Sn<sub>2</sub>AuLi<sub>2</sub> [I4<sub>1</sub>/amd]
functional: DFT (r2SCAN)
cell volume V: 414.6 Å³
number of atoms in the cell: 20

NbTa<sub>3</sub> [Cmmm]
functional: PET-MAD-S 1.6 (machine-learned potential)
unit-cell volume: 145.5 Å³
number of formula units Z: 2

Y2Sc2ZrP3 [I4mm]
functional: r2SCAN+rVV10
unit-cell volume (Z = 4): 653.1 Å³
volume per atom: 20.41 Å³

tantalum mononitride [P-62m]
functional: DFT (LDA)
cell volume V (6 atoms): 66.02 Å³
volume per atom: 11.00 Å³

Sr2ZrTiO6 [Fm-3m]
functional: DFT (PBE)
cell volume V: 531.9 Å³
number of formula units Z: 4

TlGaSeTe [P63mc]
functional: PBE+D3(BJ)
volume of the unit cell (8 atoms): 238.9 Å³

Li2Pd5Si [Cmcm]
functional: DFT (r2SCAN)
unit cell volume (Z = 4): 448.3 Å³

FeCo [R-3m]
functional: DFT (PBE)
unit cell volume (hexagonal axes, Z = 3): 68.98 Å³